Simulation summary

Formula & Space group & Functional & Result \\
\hline
Ca$_2$NiAl$_4$Ge$_2$ & I4/mmm, no. 139 & r2SCAN & highest pure quadrupole resonance frequency of germanium 0.519 MHz \\
Fr$_2$TlCuBr$_6$ & Fm$\bar{3}$m, no. 225 & r2SCAN+rVV10 & highest pure quadrupole resonance frequency of bromine 141 MHz \\